{"formula": "MoAgO2F4", "sg": "P-1, #2", "xc": "DFT (r2SCAN)", "maximum atomic magnetic moment μ_max [μB]": 0.51, "net magnetization [T]": 0.00, "magnetic energy difference ΔE = E_other − EFM (lowest-energy other order) [meV per magnetic atom]": -41}
{"formula": "Nb3Sb", "sg": "Pm-3n, #223", "case": "without spin polarization", "xc": "DFT (r2SCAN)", "ΔHf [eV atom⁻¹]": -0.4}